{"compound": "SnZrScC", "space_group": "P-3m1", "method": "HSEsol", "lowest optical phonon at the zone centre (negative if imaginary) [cm⁻¹]": 67.04}
{"compound": "BaMgBiF", "space_group": "P4/nmm", "system": "-1% biaxial strain in the (001) plane", "method": "r2SCAN+D3(BJ)", "lowest optical phonon at the zone centre (negative if imaginary) [cm⁻¹]": 62.77, "mean electronic relative permittivity": 7.099, "long-wavelength refractive index (mean over directions)": 2.664}
{"compound": "BaVN3", "space_group": "Cmcm", "system": "at 16 GPa", "method": "PBEsol", "lowest optical phonon at the zone centre (negative if imaginary) [cm⁻¹]": -400.5}
{"compound": "Pd3Se2", "space_group": "R32", "system": "at 10 GPa", "method": "HSE06", "lowest optical phonon at the zone centre (negative if imaginary) [cm⁻¹]": 129.4}
{"compound": "Zn2Cd4Se5Te", "space_group": "P3m1", "system": "at 1.5 GPa", "method": "PBEsol", "lowest optical phonon at the zone centre (negative if imaginary) [cm⁻¹]": 20.21}
{"compound": "CaNaBN2", "space_group": "I-4m2", "method": "PET-MAD-S 1.6 (machine-learned potential)", "lowest optical phonon at the zone centre (negative if imaginary) [cm⁻¹]": 129.0}
{"compound": "In2MgGeN4", "space_group": "I-42m", "system": "-1% biaxial strain in the (100) plane", "method": "HSE06", "lowest optical phonon at the zone centre (negative if imaginary) [cm⁻¹]": 146.6}
{"compound": "PtAg3", "space_group": "Pm-3m", "system": "+3% uniaxial strain along [111]", "method": "PBEsol", "lowest optical phonon at the zone centre (negative if imaginary) [cm⁻¹]": 109.0}
{"compound": "CsScGeBr3Cl3", "space_group": "P1", "system": "on the lattice of RbScGeBr3Cl3", "method": "PBEsol", "lowest optical phonon at the zone centre (negative if imaginary) [cm⁻¹]": 19.90, "mean electronic relative permittivity": 3.672, "long-wavelength refractive index (mean over directions)": 1.916}
{"compound": "Cd2Sr2BaO5", "space_group": "C2/m", "method": "MACE-MPA-0+D3(BJ) (machine-learned potential)", "lowest optical phonon at the zone centre (negative if imaginary) [cm⁻¹]": 43.21}
{"compound": "Mg2SeTe", "space_group": "R-3m", "method": "PBEsol", "lowest optical phonon at the zone centre (negative if imaginary) [cm⁻¹]": 78.71, "mean electronic relative permittivity": 7.940, "mean lattice thermal conductivity at 300 K [W/(m K)]": 2.843, "lattice thermal conductivity across the c axis at 300 K [W/(m K)]": 2.757, "lattice thermal conductivity along the c axis at 300 K [W/(m K)]": 3.016, "mean lattice thermal conductivity at 300 K with a single isotope of each element [W/(m K)]": 2.880}
{"compound": "CoRuMgSi", "space_group": "F-43m", "method": "PBEsol", "lowest optical phonon at the zone centre (negative if imaginary) [cm⁻¹]": 212.6, "electron-phonon coupling constant λ": 0.178, "electrons' mean free path at 300 K [nm]": 19.05}